| Crystal | Space group | Theory | Unit cell volume (Z = 4) [Å³] | Volume per atom [Å³] |
|---|---|---|---|---|
| BaI8 | C2/m | GGA-PBE | 4616 | 128.2 |